Crystal	Symmetry	Method	Reflectance (450 nm) [%]	Reflectance (550 nm) [%]	Reflectance (633 nm) [%]	Reflectance (650 nm) [%]
Pt3Cu8	C2/m	r2SCAN	56	61	64	65